gamma-Ge3N4 | DFT (PBE) | volume of the conventional unit cell 574.2 Å³ | number of atoms in the cell 56